Crystal; Space group; Functional; Result
LiScPdGe; F-43m, No. 216; r2SCAN; "phonon contribution to the Helmholtz free energy (T = 50 K) 39 meV per atom; phonon contribution to the Helmholtz free energy (T = 100 K) 37 meV per atom; phonon contribution to the Helmholtz free energy (T = 200 K) 21 meV per atom; phonon contribution to the Helmholtz free energy (T = 298 K) -4 meV per atom; phonon contribution to the Helmholtz free energy (T = 600 K) -123 meV per atom; phonon contribution to the Helmholtz free energy (T = 1000 K) -339 meV per atom"
MnAl2O4 spinel; Fd-3m, No. 227; r2SCAN+U; "phonon contribution to the Helmholtz free energy (T = 50 K) 82 meV per atom; phonon contribution to the Helmholtz free energy (T = 100 K) 81 meV per atom; phonon contribution to the Helmholtz free energy (T = 200 K) 76 meV per atom; phonon contribution to the Helmholtz free energy (T = 298 K) 66 meV per atom; phonon contribution to the Helmholtz free energy (T = 600 K) 0.0 meV per atom; phonon contribution to the Helmholtz free energy (T = 1000 K) -141 meV per atom"
Mg3Ti2Al18; Fd-3m, No. 227; r2SCAN; "phonon contribution to the Helmholtz free energy (T = 50 K) 43 meV per atom; phonon contribution to the Helmholtz free energy (T = 100 K) 42 meV per atom; phonon contribution to the Helmholtz free energy (T = 200 K) 30 meV per atom; phonon contribution to the Helmholtz free energy (T = 298 K) 8 meV per atom; phonon contribution to the Helmholtz free energy (T = 600 K) -99 meV per atom; phonon contribution to the Helmholtz free energy (T = 1000 K) -299 meV per atom"
LaPdSbO6; P312, No. 149; r2SCAN; "phonon contribution to the Helmholtz free energy (T = 50 K) 68 meV per atom; phonon contribution to the Helmholtz free energy (T = 100 K) 67 meV per atom; phonon contribution to the Helmholtz free energy (T = 200 K) 57 meV per atom; phonon contribution to the Helmholtz free energy (T = 298 K) 41 meV per atom; phonon contribution to the Helmholtz free energy (T = 600 K) -44 meV per atom; phonon contribution to the Helmholtz free energy (T = 1000 K) -213 meV per atom"
Cu4SnP10; R3m, No. 160; r2SCAN; "phonon contribution to the Helmholtz free energy (T = 50 K) 49 meV per atom; phonon contribution to the Helmholtz free energy (T = 100 K) 47 meV per atom; phonon contribution to the Helmholtz free energy (T = 200 K) 33 meV per atom; phonon contribution to the Helmholtz free energy (T = 298 K) 11 meV per atom; phonon contribution to the Helmholtz free energy (T = 600 K) -96 meV per atom; phonon contribution to the Helmholtz free energy (T = 1000 K) -296 meV per atom"
η-carbide Mo3Co3C; -; r2SCAN; "phonon contribution to the Helmholtz free energy (T = 50 K) 45 meV per atom; phonon contribution to the Helmholtz free energy (T = 100 K) 42 meV per atom; phonon contribution to the Helmholtz free energy (T = 200 K) 28 meV per atom; phonon contribution to the Helmholtz free energy (T = 600 K) -111 meV per atom; phonon contribution to the Helmholtz free energy (T = 1000 K) -320 meV per atom"
GeO; Pmn21; r2SCAN+rVV10; "phonon contribution to the Helmholtz free energy (T = 50 K) 54 meV per atom; phonon contribution to the Helmholtz free energy (T = 100 K) 51 meV per atom; phonon contribution to the Helmholtz free energy (T = 200 K) 38 meV per atom; phonon contribution to the Helmholtz free energy (T = 298 K) 17 meV per atom; phonon contribution to the Helmholtz free energy (T = 600 K) -87 meV per atom; phonon contribution to the Helmholtz free energy (T = 1000 K) -281 meV per atom"
Mg2ZrO4; C2/m, No. 12; r2SCAN; "phonon contribution to the Helmholtz free energy (T = 50 K) 71 meV per atom; phonon contribution to the Helmholtz free energy (T = 100 K) 70 meV per atom; phonon contribution to the Helmholtz free energy (T = 200 K) 64 meV per atom; phonon contribution to the Helmholtz free energy (T = 298 K) 50 meV per atom; phonon contribution to the Helmholtz free energy (T = 600 K) -26 meV per atom; phonon contribution to the Helmholtz free energy (T = 1000 K) -183 meV per atom"
Bi2ZnSnO6; P21/c; r2SCAN; "phonon contribution to the Helmholtz free energy (T = 50 K) 50 meV per atom; phonon contribution to the Helmholtz free energy (T = 100 K) 47 meV per atom; phonon contribution to the Helmholtz free energy (T = 200 K) 33 meV per atom; phonon contribution to the Helmholtz free energy (T = 298 K) 10 meV per atom; phonon contribution to the Helmholtz free energy (T = 600 K) -99 meV per atom; phonon contribution to the Helmholtz free energy (T = 1000 K) -301 meV per atom"
C4H12N2S2Zn; C2/c, No. 15; r2SCAN+rVV10; "phonon contribution to the Helmholtz free energy (T = 50 K) 226 meV per atom; phonon contribution to the Helmholtz free energy (T = 100 K) 224 meV per atom; phonon contribution to the Helmholtz free energy (T = 200 K) 218 meV per atom; phonon contribution to the Helmholtz free energy (T = 298 K) 208 meV per atom; phonon contribution to the Helmholtz free energy (T = 600 K) 158 meV per atom; phonon contribution to the Helmholtz free energy (T = 1000 K) 57 meV per atom"
BaSb; P-6m2, No. 187; r2SCAN+rVV10; "phonon contribution to the Helmholtz free energy (T = 50 K) 14 meV per atom; phonon contribution to the Helmholtz free energy (T = 100 K) 5 meV per atom; phonon contribution to the Helmholtz free energy (T = 200 K) -28 meV per atom; phonon contribution to the Helmholtz free energy (T = 298 K) -73 meV per atom; phonon contribution to the Helmholtz free energy (T = 600 K) -256 meV per atom; phonon contribution to the Helmholtz free energy (T = 1000 K) -559 meV per atom"
ZrVGe; I4/mmm, No. 139; r2SCAN; "phonon contribution to the Helmholtz free energy (T = 50 K) 37 meV per atom; phonon contribution to the Helmholtz free energy (T = 100 K) 35 meV per atom; phonon contribution to the Helmholtz free energy (T = 200 K) 21 meV per atom; phonon contribution to the Helmholtz free energy (T = 298 K) -4 meV per atom; phonon contribution to the Helmholtz free energy (T = 600 K) -121 meV per atom; phonon contribution to the Helmholtz free energy (T = 1000 K) -336 meV per atom"
barite-type KClO4; -; r2SCAN; "phonon contribution to the Helmholtz free energy (T = 50 K) 82 meV per atom; phonon contribution to the Helmholtz free energy (T = 100 K) 78 meV per atom; phonon contribution to the Helmholtz free energy (T = 200 K) 63 meV per atom; phonon contribution to the Helmholtz free energy (T = 298 K) 41 meV per atom; phonon contribution to the Helmholtz free energy (T = 600 K) -60 meV per atom; phonon contribution to the Helmholtz free energy (T = 1000 K) -245 meV per atom"